Computed values

Within DFT (r2SCAN), CsErO7P2 in P21/c is found to have an isochoric heat capacity (50 K) of 52 J/(mol K), an isochoric heat capacity (100 K) of 96 J/(mol K), an isochoric heat capacity (200 K) of 152 J/(mol K), an isochoric heat capacity (298 K) of 186 J/(mol K), an isochoric heat capacity (600 K) of 239 J/(mol K) and an isochoric heat capacity (1000 K) of 260 J/(mol K).

Within PBEsol+DMFT, Mn2CrGeN in I4/mcm is found to have an electronic heat capacity coefficient γ of 57.00 mJ/(mol K²).

Within DFT (r2SCAN), HfNbAg2Ge4 in P4mm is found to have an energy above hull of 108 meV/atom, a cohesive energy of 4.47 eV/atom, a states at Fermi level of 0.24 per eV per atom, an unenhanced Sommerfeld coefficient of 4.48 mJ/(mol K²), a density of 9.35 g/cm³ and a formation energy with spin-orbit coupling of -0.212 eV/atom.

Pd6AlSb2 in P-62m was studied in DFT (r2SCAN), where its energy above hull equals 0.0 meV/atom, its cohesive energy equals 4.29 eV/atom, its states at Fermi level equals 0.18 per eV per atom, its unenhanced Sommerfeld coefficient equals 3.78 mJ/(mol K²), its density equals 10.2 g/cm³ and its formation energy with spin-orbit coupling equals -0.583 eV/atom.

Within DFT (r2SCAN), La5Rh4 in Pnma is found to have an energy above hull of 27 meV/atom, a cohesive energy of 5.33 eV/atom, a states at Fermi level of 0.58 per eV per atom, an unenhanced Sommerfeld coefficient of 12.24 mJ/(mol K²) and a density of 8.21 g/cm³. As measured, La5Rh4 (phase not stated) has a Sommerfeld coefficient of 18.81 mJ/(mol K²).

Within PBEsol+DMFT, the (100) face of Ca2CuF8 in C2/m (slab thickness = 13.3 Å) is found to have an electronic heat capacity coefficient γ of 35.80 mJ/(mol K²).

Ga3NiZr2 in Cm was studied in r2SCAN, harmonic, where its ratio of the lowest phonon gap's upper edge to its lower (1 if there is no gap) by r2SCAN equals 1, its zero-point energy by r2SCAN equals 31.1 meV per atom and its vibrational entropy at 298 K by r2SCAN equals 196.8 J/(mol K).

Within DFT (r2SCAN), CCoY in P42/mmc is found to have an energy above hull of 0.0 meV/atom, a cohesive energy of 5.86 eV/atom, a states at Fermi level of 0.24 per eV per atom, an unenhanced Sommerfeld coefficient of 1.68 mJ/(mol K²) and a density of 5.79 g/cm³. When CCoY (P42/mmc) is measured, the Sommerfeld coefficient is 14.01 mJ/(mol K²).

LaN5Zr3 in Cmcm was studied in PET-MAD, harmonic, on a structure that the potential relaxed and DFT didn't, where its ratio of the lowest phonon gap's upper edge to its lower (1 if there is no gap) by a learned potential equals 1, its zero-point energy by a learned potential equals 61.6 meV per atom and its vibrational entropy at 298 K by a learned potential equals 181.8 J/(mol K).

Within DFT (r2SCAN), NaS4TiV in Cm is found to have a vibrational entropy (50 K) of 15.4 J/(mol K), a vibrational entropy (100 K) of 56.0 J/(mol K), a vibrational entropy (200 K) of 136.5 J/(mol K), a vibrational entropy (298 K) of 196.7 J/(mol K), a vibrational entropy (600 K) of 312.2 J/(mol K) and a vibrational entropy (1000 K) of 399.7 J/(mol K).

CrIr2 in Pnma was studied in DFT (r2SCAN), where its energy above hull equals 71 meV/atom, its cohesive energy equals 6.09 eV/atom, its states at Fermi level equals 0.42 per eV per atom, its unenhanced Sommerfeld coefficient equals 3.00 mJ/(mol K²), its density equals 17.77 g/cm³ and its formation energy with spin-orbit coupling equals -0.182 eV/atom.

C2Fe4SeSn in P-6m2 (using the V4SnC2Se cell parameters) was studied in PBEsol+DMFT, where its electronic heat capacity coefficient γ equals 105.20 mJ/(mol K²).

NbPS in Immm was studied in DFT (r2SCAN), where its energy above hull equals 42 meV/atom, its cohesive energy equals 5.22 eV/atom, its states at Fermi level equals 0.46 per eV per atom, its unenhanced Sommerfeld coefficient equals 3.27 mJ/(mol K²) and its density equals 5.28 g/cm³. Experiment gives it a density of 5.29 g/cm³ (powder).

Sc6BiP4 in Cmcm was studied in DFT (r2SCAN), where its energy above hull equals 0.0 meV/atom, its cohesive energy equals 5.08 eV/atom, its states at Fermi level equals 0.35 per eV per atom, its unenhanced Sommerfeld coefficient equals 9.0 mJ/(mol K²), its density equals 4.38 g/cm³ and its formation energy with spin-orbit coupling equals -1.435 eV/atom.

NbTa14Ti in Cmmm was studied in DFT (r2SCAN), where its energy above hull equals 21 meV/atom, its cohesive energy equals 7.64 eV/atom, its states at Fermi level equals 1.29 per eV per atom, its unenhanced Sommerfeld coefficient equals 48.5 mJ/(mol K²), its density equals 15.43 g/cm³ and its formation energy with spin-orbit coupling equals 0.009 eV/atom.

Within DFT (r2SCAN), melt-quenched amorphous Ti0.5Zr0.5 (remark: a learned potential made the glass) is found to have a states at Fermi level of 1.2 per eV per atom and a bare Sommerfeld coefficient of 3.5 ×10⁻⁴ k_B/K per atom.